{"formula": "Ti2AsSe2", "sg": "No. 166", "xc": "r2SCAN+rVV10", "exfoliation energy [meV Å⁻²]": 24.1, "exfoliation energy E_exf [meV per atom]": 53, "monolayer DOS at EF [per eV per atom]": 0.49, "work function W of the 2D sheet [eV]": 5.32, "single-layer thickness (outermost atoms, center to center) [Å]": 6.05}
{"formula": "Ba2Y2Bi3", "sg": "No. 166", "xc": "r2SCAN+rVV10", "exfoliation energy [meV Å⁻²]": 37.3, "exfoliation energy without dispersion correction [meV Å⁻²]": 30.3}
{"formula": "NpIClF", "sg": "No. 160", "xc": "r2SCAN+rVV10", "exfoliation energy [meV Å⁻²]": 12.8, "exfoliation energy E_exf [meV per atom]": 48, "vacuum level difference between the two sides of the monolayer [eV]": 0.37}
{"formula": "disodium tin hexahydroxide", "sg": "No. 148", "xc": "r2SCAN+rVV10", "exfoliation energy [meV Å⁻²]": 30.6, "exfoliation energy E_exf [meV per atom]": 61, "E_exf (unrelaxed layer) [meV Å⁻²]": 39.6}
{"formula": "Hg2ZnF8", "sg": "No. 2", "xc": "r2SCAN+rVV10", "exfoliation energy [meV Å⁻²]": 37.9, "exfoliation energy E_exf [meV per atom]": 106, "E_exf (unrelaxed layer) [meV Å⁻²]": 53.2}
{"formula": "Mg3(PO4)2·8H2O", "sg": "C2/m", "xc": "r2SCAN+rVV10", "exfoliation energy [meV Å⁻²]": 38.5, "exfoliation energy E_exf [meV per atom]": 46, "E_exf (unrelaxed layer) [meV Å⁻²]": 61.2, "monolayer E_vac − E_VBM [eV]": 6.61}
{"formula": "C10H16CaCuO10", "sg": "No. 2", "xc": "r2SCAN+rVV10", "exfoliation energy [meV Å⁻²]": 11.9, "exfoliation energy E_exf [meV per atom]": 14, "monolayer E_vac − E_VBM [eV]": 5.55, "electron affinity of an isolated layer [eV]": 3.69}
{"formula": "TaNTe", "sg": "No. 166", "xc": "r2SCAN+rVV10", "exfoliation energy [meV Å⁻²]": 21.0, "exfoliation energy E_exf [meV per atom]": 38, "interlayer binding energy for an energetically more favourable stacking [meV Å⁻²]": 21.6, "monolayer DOS at EF [per eV per atom]": 0.27, "valence–conduction band overlap in the monolayer [eV]": 0.65}
{"formula": "C10H18O10Sr", "sg": "No. 2", "xc": "r2SCAN+rVV10", "exfoliation energy [meV Å⁻²]": 24.6, "exfoliation energy E_exf [meV per atom]": 22, "E_exf (unrelaxed layer) [meV Å⁻²]": 32.6, "monolayer E_vac − E_VBM [eV]": 5.76}
{"formula": "Sr3Bi2Te2S4", "sg": "No. 166", "xc": "r2SCAN+rVV10", "exfoliation energy [meV Å⁻²]": 18.0, "exfoliation energy E_exf [meV per atom]": 26, "monolayer E_vac − E_VBM [eV]": 5.91}
{"formula": "Pb4Bi2Te2Se5", "sg": "R-3m", "xc": "r2SCAN+rVV10", "exfoliation energy [meV Å⁻²]": 18.6, "exfoliation energy E_exf [meV per atom]": 23, "monolayer E_vac − E_VBM [eV]": 5.34, "electron affinity of an isolated layer [eV]": 4.51}
{"formula": "BaCaPdGa", "sg": "No. 160", "xc": "r2SCAN+rVV10", "exfoliation energy [meV Å⁻²]": 35.2, "exfoliation energy E_exf [meV per atom]": 150, "interlayer binding energy for an energetically more favourable stacking [meV Å⁻²]": 36.4, "monolayer DOS at EF [per eV per atom]": 0.77, "vacuum level difference between the two sides of the monolayer [eV]": 0.28}